Computed values

* Cs2GeTe4 [Pnma]: r2SCAN+rVV10 abs(C_Q) for Ge 33.2 MHz, highest Ge NQR frequency 5.40 MHz
* BiMgF₅ [Immm, orthorhombic]: r²SCAN abs(C_Q) for Mg 5.43 MHz, highest Mg NQR frequency 1.44 MHz
* KMnSnCl₅ [C2/c, monoclinic]: r2SCAN+U+rVV10 abs(C_Q) for Mn 14.2 MHz, highest Mn NQR frequency 4.01 MHz, electric field gradient V_zz at Sn -8.51 ×10²¹ V/m², EFG asymmetry parameter η at the Sn site 0.14
* C₅H₉NO₆P₂S [P1̄, triclinic]: r2SCAN+rVV10 abs(C_Q) for S 26.7 MHz, highest S NQR frequency 13.5 MHz
* Zr8Co2Ru [C2/m]: r²SCAN abs(C_Q) for Ru 34.9 MHz, highest Ru NQR frequency 10.2 MHz
* Ho₃Mn₃Ga₂Si [P6̄2m, hexagonal]: r²SCAN abs(C_Q) for Ga 11.8 MHz, highest Ga NQR frequency 6.51 MHz, electric field gradient V_zz at Si -0.93 ×10²¹ V/m², EFG asymmetry parameter η at the Si site 0.28
* Rb₂InBr₃ [C2/c, monoclinic]: r2SCAN+rVV10 abs(C_Q) for In 126 MHz, highest In NQR frequency 21.0 MHz
* Cs₂RbInSb₂ [Ibam, orthorhombic]: r2SCAN+rVV10 abs(C_Q) for Rb 20.2 MHz, highest Rb NQR frequency 10.6 MHz, electric field gradient V_zz at In -0.38 ×10²¹ V/m², EFG asymmetry parameter η at the In site 0.05, abs(C_Q) for In 7.03 MHz, highest In NQR frequency 1.17 MHz
* Ni2Rh4Zn [C2/m]: r²SCAN abs(C_Q) for Zn 2.85 MHz, highest Zn NQR frequency 0.829 MHz
* Rb₂NpO₂F₄ [C2/m, monoclinic]: r2SCAN+U abs(C_Q) for O 1.92 MHz, highest O NQR frequency 0.576 MHz, electric field gradient V_zz at F -3.89 ×10²¹ V/m², EFG asymmetry parameter η at the F site 0.97
* V₂NiRh [I4/mmm, tetragonal]: r²SCAN abs(C_Q) for Ni 3.26 MHz, highest Ni NQR frequency 1.63 MHz, electric field gradient V_zz at Rh 1.44 ×10²¹ V/m², EFG asymmetry parameter η at the Rh site 0.00
* CsIO₃ (cesium iodate) [R3m, rhombohedral]: r²SCAN abs(C_Q) for I 873 MHz, highest I NQR frequency 262 MHz, electric field gradient V_zz at O 14.3 ×10²¹ V/m², EFG asymmetry parameter η at the O site 0.08, abs(C_Q) for O 8.83 MHz, highest O NQR frequency 2.65 MHz
* double perovskite Sr₂TbRuO₆: r²SCAN abs(C_Q) for Ru 6.26 MHz, highest Ru NQR frequency 1.70 MHz
* NaEuFeH₆ [F4̄3m, cubic]: r²SCAN abs(C_Q) for Eu 107 MHz, highest Eu NQR frequency 32.0 MHz, electric field gradient V_zz at Fe 8.62 ×10²¹ V/m², EFG asymmetry parameter η at the Fe site 0.00, electric field gradient V_zz at H 0.85 ×10²¹ V/m², EFG asymmetry parameter η at the H site 0.22
* C₁₇H₁₂ClNO₂ [P1̄, triclinic]: r2SCAN+rVV10 abs(C_Q) for Cl 69.1 MHz, highest Cl NQR frequency 34.6 MHz
* LiGd₄CuO₈ [Cmmm, orthorhombic]: r²SCAN abs(C_Q) for Cu 51.8 MHz, highest Cu NQR frequency 25.9 MHz
* Sc2TiIr5B2 [P4/mbm]: r²SCAN abs(C_Q) for Ti 5.25 MHz, highest Ti NQR frequency 1.13 MHz
* Pd₈Ge₂As [C2/m, monoclinic]: r²SCAN abs(C_Q) for As 15.8 MHz, highest As NQR frequency 8.51 MHz
* SrSO₃ (strontium sulfite) [P2₁/m, monoclinic]: r²SCAN abs(C_Q) for S 34.2 MHz, highest S NQR frequency 17.1 MHz
* Cs₂VF₄ [I4/mmm, tetragonal]: r2SCAN+U abs(C_Q) for V 3.48 MHz, highest V NQR frequency 0.746 MHz
* SmBi₂O₄Br [P4/mmm, tetragonal]: r²SCAN abs(C_Q) for O 4.41 MHz, highest O NQR frequency 1.19 MHz, electric field gradient V_zz at Br 2.56 ×10²¹ V/m², EFG asymmetry parameter η at the Br site 0.00, abs(C_Q) for Br 19.1 MHz, highest Br NQR frequency 9.57 MHz
* C₁₄H₁₂CuN₆NiO₂ [C2/c, monoclinic]: r2SCAN+rVV10 abs(C_Q) for Ni 19.1 MHz, highest Ni NQR frequency 9.57 MHz, electric field gradient V_zz at O -13.2 ×10²¹ V/m², EFG asymmetry parameter η at the O site 0.86, abs(C_Q) for O 8.16 MHz, highest O NQR frequency 2.21 MHz
* LaZnFeTiO₆ [Pc, monoclinic]: r2SCAN+U abs(C_Q) for Ti 29.0 MHz, highest Ti NQR frequency 5.89 MHz
* C14H11ClF3N [P-1]: r2SCAN+rVV10 abs(C_Q) for Cl 1.56 MHz, highest Cl NQR frequency 0.805 MHz
* Rb₂NiPd₂O₆ [C2/m, monoclinic]: r2SCAN+U abs(C_Q) for Ni 3.60 MHz, highest Ni NQR frequency 1.87 MHz
* BaSmCuO₂(BO₃) [P4bm, tetragonal]: r2SCAN+U abs(C_Q) for Cu 49.6 MHz, highest Cu NQR frequency 24.9 MHz, electric field gradient V_zz at B 2.79 ×10²¹ V/m², EFG asymmetry parameter η at the B site 0.04, abs(C_Q) for B 2.73 MHz, highest B NQR frequency 1.37 MHz
* CuAs2O6 [C2/c]: r2SCAN+U abs(C_Q) for As 115 MHz, highest As NQR frequency 59.5 MHz
* SrCoO₃ (strontium cobaltite) [P6₃/mmc, hexagonal]: r2SCAN+U abs(C_Q) for Co 132 MHz, highest Co NQR frequency 26.2 MHz, electric field gradient V_zz at O -12.3 ×10²¹ V/m², EFG asymmetry parameter η at the O site 0.21, abs(C_Q) for O 7.59 MHz, highest O NQR frequency 2.26 MHz
* MnIn₂AlSe₆ [C2/c, monoclinic]: r2SCAN+rVV10 abs(C_Q) for In 124 MHz, highest In NQR frequency 19.5 MHz, electric field gradient V_zz at Al 0.17 ×10²¹ V/m², EFG asymmetry parameter η at the Al site 0.59, abs(C_Q) for Al 0.590 MHz, highest Al NQR frequency 0.167 MHz
* Pt5GaBi [P4/mmm]: r²SCAN abs(C_Q) for Bi 100 MHz, highest Bi NQR frequency 16.7 MHz
* ThIr₂Zn₂ [P4/mmm, tetragonal]: r²SCAN abs(C_Q) for Zn 32.8 MHz, highest Zn NQR frequency 9.55 MHz
* Hf₂ZrNiPd₃As₄ [Pm, monoclinic]: r²SCAN abs(C_Q) for Ni 3.27 MHz, highest Ni NQR frequency 1.74 MHz